Calculated properties

According to r²SCAN+rVV10, ZrPd₂BiS₆ in P1̄ has a mass per unit volume of 5.18 g/cm3, a decomposition energy (negative if stable) of 83 meV atom⁻¹ and a cohesive energy (E_coh) of 4.36 eV atom⁻¹.

According to r2SCAN, Zn₂MgS₃ in Cmc2₁ has a mass per unit volume of 3.379 g/cm3, an average nearest-neighbour interatomic distance of 2.352 Å, an a of 3.871 Å, a cell parameter along the b axis of 20.24 Å, a c-axis lattice parameter of 6.303 Å and an average nearest-neighbor distance at the 4-coordinate S site of 2.374 Å.

At the r2SCAN level, body-centered tetragonal indium shows a mass per unit volume of 7.25 g/cm3. Experiment gives In (I4/mmm) a density of 7.31 g/cm³ (distorted ccp).

At the r2SCAN level, GaHgCuAgS₄ in I4̄ shows a mass per unit volume of 5.55 g/cm3, a decomposition energy (negative if stable) of 47 meV atom⁻¹, a cohesive energy (E_coh) of 3.14 eV atom⁻¹ and a total density of states (TDOS) at E_F of 0.67 per eV per atom.

According to r²SCAN+U+rVV10, CrNaF₆ in P4₂/mcm has a mass per unit volume of 3.26 g/cm3 and a decomposition energy (negative if stable) of 6 meV atom⁻¹.

At the r2SCAN level, Al₃C₂N in R3̄m shows a mass per unit volume of 3.03 g/cm3 and a cohesive energy (E_coh) of 5.71 eV atom⁻¹.

At the r2SCAN level, InLa₂O₂ in I4/mmm shows a mass per unit volume of 5.825 g/cm3, an average nearest-neighbour interatomic distance of 2.648 Å, an a of 4.056 Å, a c-axis lattice parameter of 14.72 Å and an average nearest-neighbor distance at the 20-coordinate In site of 4.003 Å.

According to r²SCAN+rVV10, HgCu₂GeTe₂Se₂ in C2 has a mass per unit volume of 6.63 g/cm3, a decomposition energy (negative if stable) of 21 meV atom⁻¹ and a cohesive energy (E_coh) of 3.12 eV atom⁻¹.